Within r2SCAN+rVV10, Li4MnSn2Se7 (Cc) is found to have a sizes of spin moments (with spin-orbit coupling, Mn) of 4.29 μB.
Within HSE06 + spin-orbit coupling, perovskite CaO₃Pb is found to have a undoped Seebeck coefficient (900 K) of -499 μV/K.
Au₂CuF₆ (C2/c, monoclinic) was studied in r2SCAN, where its electron mass (at 8° from a) equals 2.3 m_e, its electron mass (along b) equals 17 m_e and its electron mass (at 8° from the normal to the ab plane) equals 18 m_e.
Within HSE06, In3Al2P3As2 (R3m) (-3.6% biaxial strain in the (0001) plane, other dimensions held) is found to have a calculated smallest direct gap of 1.668 eV.
Within the study of a defect (r2SCAN, against HSE06's band edges), fluorine at an interstitial site in NiSi₆₄ (R3̄m, rhombohedral) is found to have a defect's formation energy in mid-gap, under the growth that favours it of 2.23 eV and an interstitial's formation energy in mid-gap, from its element of -2.00 eV.
Within r2SCAN, BaGe₂PdZn (I4̄m2, tetragonal) is found to have a reflectance (450 nm) of 52 %, a reflectance (550 nm) of 48 %, a reflectance (633 nm) of 47 % and a reflectance (650 nm) of 46 %.
Within r2SCAN, Er2CdS4 (Fd-3m) is found to have an elastic constant (C11) of 93.7 GPa, an elastic constant (C12) of 59.3 GPa and an elastic constant (C44) of 32.6 GPa.
Within r2SCAN, Ni₄Pd₆Te (P4/mmm, tetragonal) is found to have a volume of 14.7 Å³ per atom.